Computed values

LiRhO2 in No. 164, face: (0 0 1) by PET-OMat, on slabs that it relaxed and DFT didn't → Wulff-averaged surface energy from slabs optimized solely with a machine-learned force field 1.09 J/m2, fraction of the equilibrium crystal shape covered by its dominant {hkl} family, from slabs relaxed only with a machine-learning potential 51 %, Wulff shape flatness (slabs relaxed with an MLIP only) 1.15, equilibrium crystal shape (ECS) elongation from MLIP-only slab relaxations 1, sphericity of the equilibrium crystal shape (MLIP-only slab relaxation) 0.91
USiS in P4/nmm by PET-OMat, on slabs that it relaxed and DFT didn't → Wulff-averaged surface energy from slabs optimized solely with a machine-learned force field 0.52 J/m2, fraction of the equilibrium crystal shape covered by its dominant {hkl} family, from slabs relaxed only with a machine-learning potential 64 %, Wulff shape flatness (slabs relaxed with an MLIP only) 3.89, equilibrium crystal shape (ECS) elongation from MLIP-only slab relaxations 1, sphericity of the equilibrium crystal shape (MLIP-only slab relaxation) 0.70